Simulation summary

Within r2SCAN+U, Rb3Mn2Cl2F5 [I4/mmm] is found to have a maximum spin moment within an atomic sphere of 4.21 Bohr magnetons.